DFT results

With r2SCAN meta-GGA, we obtain for rubidium potassium magnesium fluoride (Rb2KMg2F7) (I4/mmm) an average Bader volume per Rb atom of 24.1 Å³, an average Bader volume per K atom of 17.0 Å³, an average Bader volume per Mg atom of 4.5 Å³ and an average Bader volume per F atom of 14.5 Å³.
With r2SCAN meta-GGA, we obtain for MgGa6Sn intermetallic (P4/mmm) an average Bader volume per Mg atom of 6.3 Å³, an average Bader volume per Ga atom of 20.7 Å³ and an average Bader volume per Sn atom of 23.4 Å³.